First-principles data

r²SCAN predicts that ZrMn$_4$Pt$_{15}$ (P4/mmm) has a Zr 4d electron count per atom (filled states) of 2.9, a barycentre of the filled part of the Zr 4d band referenced to the Fermi energy of -3.77 eV, a Mn 3d electron count per atom (filled states) of 5.5, a barycentre of the filled part of the Mn 3d band referenced to the Fermi energy of -2.85 eV, a Pt 5d electron count per atom (filled states) of 9.0 and a barycentre of the filled part of the Pt 5d band referenced to the Fermi energy of -3.47 eV.